## Ni2TiZrGe4 in P4mm
HSE06 results
calculated energy gap: 0.00 eV